{"compound": "BaTe4Y2", "space_group": "No. 62", "method": "r2SCAN+rVV10", "mean phonon frequency (Ba) [cm-1]": 78, "mean phonon frequency (Y) [cm-1]": 130, "mean phonon frequency (Te) [cm-1]": 96}
{"compound": "Al2CaO7Sb2", "space_group": "No. 155", "method": "r2SCAN", "mean phonon frequency (Ca) [cm-1]": 186, "mean phonon frequency (Al) [cm-1]": 481, "mean phonon frequency (Sb) [cm-1]": 167, "mean phonon frequency (O) [cm-1]": 450}